DFT results

strained cells' levels (r²SCAN, without spin-orbit coupling) gives monoclinic SnGeTe₂ (Cc) a holes' deformation potential of 3.2 eV.